Calculated properties

Ca3Ga2O6 in I4/mmm, holes by r2SCAN with spin–orbit coupling => thermopower at room temperature for a doping level of 1e+18 cm⁻³ 553 μV/K, thermopower at room temperature for a doping level of 1e+19 cm⁻³ 354 μV/K, thermopower at room temperature for a doping level of 1e+20 cm⁻³ 159 μV/K, thermopower at room temperature for a doping level of 1e+21 cm⁻³ 50 μV/K
BaZnOS in Cmcm, holes by r2SCAN with spin–orbit coupling => thermopower at room temperature for a doping level of 1e+18 cm⁻³ 497 μV/K, thermopower at room temperature for a doping level of 1e+19 cm⁻³ 301 μV/K, thermopower at room temperature for a doping level of 1e+20 cm⁻³ 128 μV/K, thermopower at room temperature for a doping level of 1e+21 cm⁻³ 36 μV/K
Cs2HgO2 in I4/mmm, holes by HSE06 with spin–orbit coupling => thermopower at room temperature for a doping level of 1e+18 cm⁻³ 689 μV/K, thermopower at room temperature for a doping level of 1e+19 cm⁻³ 491 μV/K, thermopower at room temperature for a doping level of 1e+20 cm⁻³ 297 μV/K, thermopower at room temperature for a doping level of 1e+21 cm⁻³ 130 μV/K
cubic BaZrO3 in Pm-3m, holes by r2SCAN with spin–orbit coupling => thermopower at room temperature for a doping level of 1e+18 cm⁻³ 741 μV/K, thermopower at room temperature for a doping level of 1e+19 cm⁻³ 543 μV/K, thermopower at room temperature for a doping level of 1e+20 cm⁻³ 346 μV/K, thermopower at room temperature for a doping level of 1e+21 cm⁻³ 160 μV/K
ordered Hf0.25Zr0.75O2 in P-1, mobile electrons by HSE06 with spin–orbit coupling => thermopower at room temperature for a doping level of 1e+18 cm⁻³ -595 μV/K, thermopower at room temperature for a doping level of 1e+19 cm⁻³ -397 μV/K, thermopower at room temperature for a doping level of 1e+20 cm⁻³ -208 μV/K, thermopower at room temperature for a doping level of 1e+21 cm⁻³ -62 μV/K
Sr3Si2As4 in C2/c, holes by r2SCAN with spin–orbit coupling (remark: The undoped crystal's own electrons and holes change the coefficient by 10 μV/K or more up to 10¹⁸ per cm³ at 900 K, and the second set's often at heavier doping and lower temperature too. Those values hang on the gap, and on giving electrons and holes the same relaxation time. r2SCAN usually makes a gap too narrow. HSE06 gives these bands a gap of 1.47 eV) => thermopower at room temperature for a doping level of 1e+18 cm⁻³ 501 μV/K, thermopower at room temperature for a doping level of 1e+19 cm⁻³ 313 μV/K, thermopower at room temperature for a doping level of 1e+20 cm⁻³ 175 μV/K, thermopower at room temperature for a doping level of 1e+21 cm⁻³ 64 μV/K
Cs2TiCl6 in Fm-3m, electrons by r2SCAN with spin–orbit coupling => thermopower at room temperature for a doping level of 1e+18 cm⁻³ -737 μV/K, thermopower at room temperature for a doping level of 1e+19 cm⁻³ -539 μV/K, thermopower at room temperature for a doping level of 1e+20 cm⁻³ -341 μV/K, thermopower at room temperature for a doping level of 1e+21 cm⁻³ -148 μV/K
Rb2PbCr2O8 in R-3m, mobile electrons by r2SCAN with spin–orbit coupling => thermopower at room temperature for a doping level of 1e+18 cm⁻³ -608 μV/K, thermopower at room temperature for a doping level of 1e+19 cm⁻³ -410 μV/K, thermopower at room temperature for a doping level of 1e+20 cm⁻³ -213 μV/K, thermopower at room temperature for a doping level of 1e+21 cm⁻³ -46 μV/K
HoTe3 in Cmcm, holes by r2SCAN with spin–orbit coupling (remark: The undoped crystal's own electrons and holes change the coefficient by 10 μV/K or more up to 10²¹ per cm³ at 300 K, up to 10²¹ at 600 K and up to 10²¹ at 900 K, and the second set's often at heavier doping and lower temperature too. Those values, of which some even have their sign reversed, hang on the overlap, and on giving electrons and holes the same relaxation time. r2SCAN can close a real gap) => thermopower at room temperature for a doping level of 1e+18 cm⁻³ -4 μV/K, thermopower at room temperature for a doping level of 1e+19 cm⁻³ -4 μV/K, thermopower at room temperature for a doping level of 1e+20 cm⁻³ -4 μV/K, thermopower at room temperature for a doping level of 1e+21 cm⁻³ -4 μV/K
Sr4As2O in I4/mmm, mobile electrons by HSE06 with spin–orbit coupling => thermopower at room temperature for a doping level of 1e+18 cm⁻³ -353 μV/K, thermopower at room temperature for a doping level of 1e+19 cm⁻³ -168 μV/K, thermopower at room temperature for a doping level of 1e+20 cm⁻³ -49 μV/K
ZnSnP14 in Pnma, holes by r2SCAN with spin–orbit coupling (remark: The undoped crystal's own electrons and holes change the coefficient by 10 μV/K or more up to 10¹⁸ per cm³ at 900 K, and the second set's often at heavier doping and lower temperature too. Those values hang on the gap, and on giving electrons and holes the same relaxation time. r2SCAN usually makes a gap too narrow. In the DFT code and without spin-orbit coupling, HSE06 gives these bands a gap of 1.88 eV) => thermopower at room temperature for a doping level of 1e+18 cm⁻³ 598 μV/K, thermopower at room temperature for a doping level of 1e+19 cm⁻³ 402 μV/K, thermopower at room temperature for a doping level of 1e+20 cm⁻³ 221 μV/K, thermopower at room temperature for a doping level of 1e+21 cm⁻³ 66 μV/K
Ba3CaTa2O9 in P-3m1, holes by r2SCAN with spin–orbit coupling => thermopower at room temperature for a doping level of 1e+18 cm⁻³ 752 μV/K, thermopower at room temperature for a doping level of 1e+19 cm⁻³ 554 μV/K, thermopower at room temperature for a doping level of 1e+20 cm⁻³ 357 μV/K, thermopower at room temperature for a doping level of 1e+21 cm⁻³ 168 μV/K